DFT results

According to r2SCAN, K4PbO4 (space group P-421c) has a unit cell volume of 354.4 Å³ and a number of atoms in the cell of 18.
At the r²SCAN+rVV10 level, monoclinic AsI2SbTe2 (space group No. 12) shows a unit cell volume of 810.7 Å³ and a number of formula units Z of 4.
According to LDA, tetragonal Br2O5Ru2Sr3 (space group No. 139) has a cell volume (24 atoms) of 385.3 Å³.
According to rMS-RPBEl, tetragonal CrHfPt6 (space group No. 123) has a unit cell volume (Z = 1) of 121.8 Å³ and a volume per atom of 15.22 Å³.